Calculated properties

Cu₈Sn₃GeS₁₂ (P1, No. 1), (010) surface plane by DFT (r2SCAN) -> γ_surf 0.43 J m⁻²
FeCo6Ni5 (Immm), (001) surface, 15.5 Å film by PET-OMat-S (machine-learned potential) -> γ_surf 2.46 J m⁻²
Sr3MoO6 (R-3), (21-34) surface, ending in Sr over SrO6, Sr and 2 Mo by DFT (r2SCAN) -> γ_surf 0.78 J m⁻²
PdGa₃Sn (P2₁/m, No. 11), (010) surface plane, 7.8 Å film by DFT (PBEsol) -> γ_surf 0.81 J m⁻²
Sr₇NiGa₁₆Te₁₆Se₁₆ (P2, No. 3), (101̄) surface plane, no spin by DFT (r2SCAN) -> γ_surf 0.24 J m⁻²
ErTiSi (P4/nmm, No. 129), (001) surface plane by DFT (r2SCAN) -> γ_surf 0.91 J m⁻²
Mn₂AlC (P6₃/mmc, No. 194), (101̄0) surface plane by DFT (r2SCAN) -> γ_surf 1.71 J m⁻²
HfNb₂C₂ (R3̄m, No. 166), (011̄5) surface plane by DFT (r2SCAN) -> γ_surf 2.20 J m⁻²
Zr₂P (P6̄2m, No. 189), (112̄0) surface plane by DFT (r2SCAN) -> γ_surf 1.76 J m⁻²
Mg3MoN4 (Pmn21), (120) surface by DFT (r2SCAN) -> γ_surf 1.33 J m⁻²
Mn₃PtGa₂ (P6̄m2, No. 187), (0001) surface plane by DFT (r2SCAN) -> γ_surf 1.21 J m⁻²
MgPtPd₄ (Cmmm, No. 65), (100) surface plane, 3.9 Å film by DFT (PBEsol) -> γ_surf 1.85 J m⁻²
orthorhombic CsReO₄, (011) surface plane, Cs termination above O by DFT (r2SCAN) -> γ_surf 0.17 J m⁻²
Np₂Rh₂In (P4/mbm, No. 127), (100) surface plane, 7.5 Å film by DFT (PBEsol) -> γ_surf 1.65 J m⁻²
CsRbZrTe3 (Pbcm), (100) surface by DFT (r2SCAN) -> γ_surf 0.17 J m⁻²
CaCoMnGe2 (I-4m2), (100) surface, 3.9 Å film by DFT (PBEsol) -> γ_surf 1.45 J m⁻²
BiGaSe₃ (P2₁/m, No. 11), (010) surface plane, 7.8 Å film by DFT (r2SCAN) (remark: doubtful: it includes the strain energy of another functional's geometry) -> γ_surf 0.26 J m⁻²
LiMg₂Ag₂ (Cmcm, No. 63), (100) surface plane by DFT (r2SCAN) -> γ_surf 0.89 J m⁻²
W₃MnB₄ (Pmm2, No. 25), (013) surface plane by DFT (r2SCAN) -> γ_surf 2.81 J m⁻²
Y₆RuO₁₂ (R3̄, No. 148), (213̄4) surface plane, 2 O termination above Y₂O by DFT (r2SCAN) -> γ_surf 1.15 J m⁻²
AuMo₃Te₃ (P6₃/m, No. 176), (101̄0) surface plane by r2SCAN+rVV10 -> γ_surf 0.25 J m⁻²
Ag2CdSiTe4 (I-42m), (100) surface, 9.4 Å film by MACE-MPA-0+D3(BJ) (machine-learned potential) -> γ_surf 0.65 J m⁻²
MgAgAs-type HfNiSn, (100) surface plane, no spin by DFT (r2SCAN) -> γ_surf 2.08 J m⁻²
BiNi2InO6 (R3), (01-12) surface by DFT (r2SCAN) -> γ_surf 1.04 J m⁻²